We ran DFT (r2SCAN) on Pd8Al2Sb (space group C2/m) and found that its nearest neighbours (Pd–Al) is 2.47 Å and its nearest neighbours (Pd–Sb) is 2.62 Å.
We ran r²SCAN+rVV10 on SrLaI5 (space group P2_1/m) and found that its nearest neighbours (La–I) is 3.18 Å and its nearest neighbours (Sr–I) is 3.27 Å.
We ran DFT (r2SCAN) on BaInSn3 (space group Cmcm) and found that its nearest neighbours (In–Sn) is 2.87 Å and its nearest neighbours (Ba–Sn) is 3.79 Å.
We ran DFT (r2SCAN) on Ba2ScNpO6 (space group Fm-3m) and found that its nearest neighbours (Sc–O) is 2.11 Å, its nearest neighbours (Np–O) is 2.13 Å and its nearest neighbours (Ba–O) is 3.00 Å.
When LiSrPu2N4 (space group Cmcm) is calculated with DFT (r2SCAN), the nearest neighbours (Li–N) is 1.94 Å, the nearest neighbours (Pu–N) is 2.20 Å and the nearest neighbours (Sr–N) is 2.68 Å.
When TlHg2Br5 (space group Cmcm) is calculated with r²SCAN+rVV10, the nearest neighbours (Hg–Br) is 2.53 Å and the nearest neighbours (Tl–Br) is 3.10 Å.
We ran DFT (r2SCAN) on BaCaSn (space group Pnma) and found that its nearest neighbours (Ca–Sn) is 3.25 Å and its nearest neighbours (Ba–Sn) is 3.61 Å.
When La3CoIn (space group R-3c) is calculated with DFT (r2SCAN), the nearest neighbours (La–Co) is 2.65 Å and the nearest neighbours (La–In) is 3.58 Å.
When Na2YPaS4 (space group P2/m) is calculated with DFT (r2SCAN), the nearest neighbours (Y–S) is 2.76 Å, the nearest neighbours (Pa–S) is 2.79 Å and the nearest neighbours (Na–S) is 2.88 Å.
We ran r²SCAN+rVV10 on C21H14O2S (space group P2_1) and found that its nearest neighbours (C–H) is 1.08 Å, its nearest neighbours (C–O) is 1.22 Å, its nearest neighbours (C–C) is 1.37 Å and its nearest neighbours (C–S) is 1.75 Å.
When Cu2GaBS4 (space group I-4) is calculated with DFT (r2SCAN), the nearest neighbours (B–S) is 1.95 Å, the nearest neighbours (Cu–S) is 2.26 Å and the nearest neighbours (Ga–S) is 2.29 Å.
We ran r²SCAN+rVV10 on P4O6S (space group P21/c) and found that its nearest neighbours (P–O) is 1.60 Å and its nearest neighbours (P–S) is 1.90 Å.
When LaPdAl2Ge (space group I4mm) is calculated with DFT (r2SCAN), the nearest neighbours (Pd–Al) is 2.46 Å, the nearest neighbours (Pd–Ge) is 2.52 Å and the nearest neighbours (La–Ge) is 3.15 Å.
We ran DFT (r2SCAN) on La4GaCBi (space group Cmcm) and found that its nearest neighbours (La–C) is 2.39 Å, its nearest neighbours (La–Ga) is 3.11 Å and its nearest neighbours (La–Bi) is 3.36 Å.
When Zr3TlS (space group Cmcm) is calculated with DFT (r2SCAN), the nearest neighbours (Zr–S) is 2.47 Å and the nearest neighbours (Zr–Tl) is 2.99 Å.
We ran DFT (r2SCAN) on ordered YIn0.2Al0.8 (space group P4/mmm) and found that its nearest neighbours (Y–Al) is 3.12 Å and its nearest neighbours (Y–In) is 3.24 Å.
When CsBe2F5 (space group C2) is calculated with DFT (r2SCAN), the nearest neighbours (Be–F) is 1.49 Å and the nearest neighbours (Cs–F) is 2.97 Å.
We ran DFT (r2SCAN) on V12MoGe3 (space group Pmmm) and found that its nearest neighbours (V–V) is 2.32 Å, its nearest neighbours (V–Ge) is 2.64 Å and its nearest neighbours (V–Mo) is 2.64 Å.
We ran DFT (r2SCAN) on Na (space group P63/mmc) and found that its nearest neighbours (Na–Na) is 3.76 Å.
When Ti3Zn2Sn (space group Cmmm) is calculated with DFT (r2SCAN), the nearest neighbours (Zn–Zn) is 2.71 Å, the nearest neighbours (Ti–Ti) is 2.75 Å and the nearest neighbours (Ti–Sn) is 2.89 Å.
We ran DFT (r2SCAN) on ScHfPt4In2 (space group P-6m2) and found that its nearest neighbours (Pt–In) is 2.67 Å, its nearest neighbours (Pt–Pt) is 2.69 Å, its nearest neighbours (Hf–Pt) is 2.91 Å and its nearest neighbours (Sc–Pt) is 2.93 Å.
When BaCaTa2O7 (space group Immm) is calculated with DFT (r2SCAN), the nearest neighbours (Ta–O) is 1.86 Å, the nearest neighbours (Ca–O) is 2.44 Å and the nearest neighbours (Ba–O) is 2.70 Å.
We ran DFT (r2SCAN) on Ti6VAl5 (space group P2/m) and found that its nearest neighbours (Ti–Ti) is 2.76 Å, its nearest neighbours (Ti–V) is 2.78 Å, its nearest neighbours (Al–Al) is 2.79 Å and its nearest neighbours (Ti–Al) is 2.80 Å.
When C15H17NO4 (space group P-1) is calculated with r²SCAN+rVV10, the nearest neighbours (H–O) is 0.99 Å, the nearest neighbours (H–N) is 1.03 Å, the nearest neighbours (C–H) is 1.08 Å, the nearest neighbours (C–O) is 1.26 Å and the nearest neighbours (C–C) is 1.39 Å.
When Sc2PdGa (space group Pmma) is calculated with DFT (r2SCAN), the nearest neighbours (Sc–Pd) is 2.73 Å and the nearest neighbours (Sc–Ga) is 2.85 Å.
When ZrSeS (space group Pmn2_1) is calculated with r²SCAN+rVV10, the nearest neighbours (Zr–S) is 2.55 Å and the nearest neighbours (Zr–Se) is 2.69 Å.
When Mg2Ga (space group P-62c) is calculated with DFT (r2SCAN), the nearest neighbours (Mg–Ga) is 2.75 Å.
When Na3PdRh3O8 (space group R-3m) is calculated with DFT (r2SCAN), the nearest neighbours (Pd–O) is 2.03 Å, the nearest neighbours (Rh–O) is 2.06 Å and the nearest neighbours (Na–O) is 2.37 Å.
We ran r²SCAN+rVV10 on Rb2NiTiS4 (space group P-1) and found that its nearest neighbours (Ni–S) is 2.24 Å, its nearest neighbours (Ti–S) is 2.25 Å and its nearest neighbours (Rb–S) is 3.43 Å.
We ran DFT (r2SCAN) on Tutton salt Rb2Cu(SO4)2·6H2O and found that its nearest neighbours (H–O) is 0.98 Å, its nearest neighbours (S–O) is 1.47 Å, its nearest neighbours (Cu–O) is 1.94 Å and its nearest neighbours (Rb–O) is 2.95 Å.
When BaPb2Sb2 (space group R-3m) is calculated with r²SCAN+rVV10, the nearest neighbours (Pb–Sb) is 3.05 Å and the nearest neighbours (Ba–Sb) is 3.47 Å.
We ran r²SCAN+rVV10 on C4H6N4O3S2 (space group P-1) and found that its nearest neighbours (H–N) is 1.02 Å, its nearest neighbours (C–H) is 1.09 Å, its nearest neighbours (C–O) is 1.23 Å, its nearest neighbours (C–N) is 1.30 Å, its nearest neighbours (O–S) is 1.44 Å and its nearest neighbours (C–S) is 1.72 Å.